Calculated properties

DFT (r2SCAN) predicts that tetragonal Cu4S3O (space group I-42m) has a lowest ω_opt(Γ) (< 0 if imaginary) of 100.0 1/cm.
PET-OMAD-S (machine-learned potential) predicts that hexagonal Hf-Pt-Ga compound HfPt2Ga (space group P6_3/mmc) has a lowest ω_opt(Γ) (< 0 if imaginary) of 57.65 1/cm.
DFT (r2SCAN) gives monoclinic Eu-Pd-Ag compound Eu2Pd2Ag (space group C2/c) a lowest ω_opt(Γ) (< 0 if imaginary) of 57.39 1/cm.
r2SCAN+D3(BJ) predicts that triclinic C2BrNO (space group P-1) has a lowest ω_opt(Γ) (< 0 if imaginary) of 36.93 1/cm.
hybrid DFT (HSE06) gives B19 PtTi (space group Pmma) a lowest ω_opt(Γ) (< 0 if imaginary) of 74.90 1/cm.
DFT-PBEsol gives GaInNAs (space group Pmn21) (-3% biaxial strain in the (001) plane) a lowest ω_opt(Γ) (< 0 if imaginary) of 62.73 1/cm.
DFT-PBEsol gives rhombohedral CsCrSe2 (cesium chromium selenide) (space group R-3m) a lowest ω_opt(Γ) (< 0 if imaginary) of 61.12 1/cm.
PET-MAD-S 1.6 (machine-learned potential) gives tetragonal Ti2ZnGe (titanium zinc germanide) (space group P4/mmm) a lowest ω_opt(Γ) (< 0 if imaginary) of 146.6 1/cm.